| formula | functional | energy change from the start [eV] |
|---|---|---|
| Si: the Si(001) surface with 1 B, 1 Cl and 2 H added, structure 7be0f8 | PBEsol | -0.23 |